Computed values

PBEsol+DMFT predicts that Al6Cr6Mn [Immm] has a largest lasting moment of a d shell in the paramagnet of 3.391 μB and a largest instantaneous moment of a d shell of 3.584 μB. PBEsol+DMFT gives Ir6TiV [P-6m2] a largest lasting moment of a d shell in the paramagnet of 0.131 μB, a largest instantaneous moment of a d shell of 1.829 μB and a mass enhancement of the quasiparticles of 1.044.